Zn<sub>3</sub>CdTe<sub>4</sub> (P-43m, No. 215) / r²SCAN / net magnetization: 0.0 μ_B/atom
Rb2LiAmBr6 (Fm-3m) / r2SCAN+rVV10 / net magnetization: 0.6 μ_B/atom